| compound | symmetry | theory | result |
|---|---|---|---|
| TlAsO2 | Cc, #9 | r2SCAN+rVV10 | hole DOS mass m_dh 5.6 m_e; effective valence band density of states (300 K) 3.3e+20 cm^-3; energy offset between the first and second valence bands 0.32 eV |
| P2TeS8 | C2/m, #12 | r2SCAN+rVV10 | hole DOS mass m_dh 4.5 m_e; effective valence band density of states (300 K) 2.4e+20 cm^-3; energy offset between the first and second valence bands 0.23 eV |
| NpP2O6F2 | C2/m, #12 | r2SCAN+rVV10 | hole DOS mass m_dh 3.8 m_e; effective valence band density of states (300 K) 1.8e+20 cm^-3; VB1–VB2 splitting in the spin channel of the VBM 0.17 eV |
| zircosulfate (Zr(SO4)2·4H2O) | - | r2SCAN+rVV10 | hole DOS mass m_dh 9.0 m_e; effective valence band density of states (300 K) 6.8e+20 cm^-3; energy offset between the first and second valence bands 0.00 eV |